Calculated properties

ZnInON (Pmc21) was studied in r²SCAN, where its hole effective mass along [100] equals 0.34 mₑ, its c-axis hole effective mass equals 3.4 mₑ and its hole mass along the b-axis equals 17 mₑ.
Within r²SCAN+rVV10, Fm-3m TiC(100) on Fm-3m TaC(100) is found to have a work per unit area to separate the interface into two free surfaces of 4.51 J m-2, a smallest cross-interface atomic separation of 2.15 Å and a CPD of 0.968 eV.
Within r²SCAN, orthorhombic BaLa2TiN4 (#63) is found to have a Ba 5p orbital occupancy per atom of 5.9, a band center ε_5p − E_VBM of occupied Ba states of -12.56 eV, a La 5d orbital occupancy per atom of 1.6, a band center ε_5d − E_VBM of occupied La states of -1.74 eV, a La 4f orbital occupancy per atom of 0.2 and a band center ε_4f − E_VBM of occupied La states of -1.11 eV.
SrRhPb (C2/m) was studied in r²SCAN, where its resistivity–mean free path product along the worst axis equals 60.5 ×10⁻¹⁶ Ω m².
Sc5Ru3 (P4/mmm) was studied in r²SCAN (remark: metallic, and in good metals electrons carry most of the heat), where its K/G equals 2.00, its P-wave velocity V_P equals 5.24 km s⁻¹, its speed of sound (transverse waves) equals 2.87 km s⁻¹, its mean sound velocity v_m equals 3.20 km s⁻¹, its Debye temperature equals 358 K and its glass limit of κ_lat equals 0.86 W/m-K.
rhombohedral La4N3S (#166) was studied in r²SCAN, where its unscreened plasma frequency equals 2.86 eV, its root-mean-square Fermi velocity equals 5.77 ×10⁵ m/s, its ρ_0λ product equals 36.2 ×10⁻¹⁶ Ω m², its minimum plasma frequency equals 0.97 eV, its maximum plasma energy ħω_p equals 3.43 eV and its figure of merit ρλ along the optimal transport axis equals 25.6 ×10⁻¹⁶ Ω m².
trigonal YAgS2 (#156) was studied in HSE, where its high-frequency dielectric constant equals 5.76, its real part of the refractive index equals 2.40, its birefringence equals 0.015, its reflectance in the transparent region below the gap equals 0.170 and its high-frequency polarizability α_∞ equals 13.7 Å³ per formula unit.
tetragonal ScRu2Ga2 (#127) was studied in r²SCAN, where its magnitude of C_Q(Ru) equals 65.1 MHz, its highest ν_NQR(Ru) equals 19.5 MHz, its EFG V_zz (Ga) equals 2.91 ×10²¹ V/m², its asymmetry parameter of the electric field gradient at Ga equals 0.97, its magnitude of C_Q(Ga) equals 12.1 MHz and its highest ν_NQR(Ga) equals 6.91 MHz.
monoclinic Mn3In2Cl8 (#12) was studied in r²SCAN+U+rVV10, where its valence-band separation E_v1 − E_v2 within the VBM spin channel equals 0.03 eV.
Within r²SCAN, orthorhombic Ta5FeRu6 (#71) is found to have a shear modulus μ of 97.9 GPa, a Young's modulus of 261 GPa, a Poisson's ratio (μ) of 0.33, a ρ_calc of 14.1 g/cm^3, a bulk modulus −V(∂P/∂V) of 259 GPa and a Ranganathan–Ostoja-Starzewski anisotropy index of 0.17.
Within r²SCAN+rVV10 shifted to the HSE06 gap, orthorhombic Li(NH3)I (#36) is found to have a refractive index at 589 nm for light polarized along a of 1.76, an index of refraction for b-polarized light (589 nm) of 1.75 and a refractive index for 589 nm light polarised parallel to the c-axis of 1.72.
Within r²SCAN, tetragonal CsCo2P2 (#139) is found to have a mean Bader effective charge Q_B of Cs of 0.72 e, a mean Bader effective charge Q_B of Co of 0.18 e and a mean Bader effective charge Q_B of P of -0.54 e.